HSE06 gives rock-salt SrO (Fm-3m) (temperature: 600) a maximum directional lattice thermal conductivity κ_lat at T = 600 K (BTE with HSE06 force constants) of 5.21 W/m·K, a κ_L,avg (600 K, isotopically pure, BTE, HSE06) of 5.22 W/m·K, a relative contribution of four-phonon processes to the scattering of heat-carrying modes at 600 K, from the Boltzmann transport equation with HSE06 of 20.5 %, a cutoff MFP giving half of the total lattice thermal conductivity at 600 K by the BTE with the HSE06 hybrid functional of 27.2 nm, a κ_ph(600 K) along a from HSE06 Boltzmann transport calculations of 5.21 W/m·K and a b-axis lattice thermal conductivity at 600 K (HSE06, phonon BTE) of 5.21 W/m·K.